compound	system	theory	tensile surface stress averaged over directions [N/m]
full-Heusler ScPd2Pb	(1 0 0)-oriented surface, top layer a half layer of Pd, then ScPb	DFT (r2SCAN)	1.2